{"compound": "RuSeS", "space_group": "Pmn21", "method": "r²SCAN", "mean LO phonon frequency ωLO [meV]": 39}